Q: What does DFT (r2SCAN) give for VNi2Si2 [No. 139] (remark: another spin order may be lower)?
A: The magnetic moment is 1.11 μB per formula unit.

Task: estimate the r2SCAN+rVV10 result for Mn2InTiTe5 [No. 143].
Answer: magnetic moment per formula unit 0.00 μB

Q: What does DFT (r2SCAN) give for Lu3Sb5O12 [No. 217]?
A: The total magnetic moment is 0.00 μB per formula unit.

Task: estimate the HSEsol result for Zr5Ge3 [P63/mcm].
Answer: total magnetic moment 0.00 μB per formula unit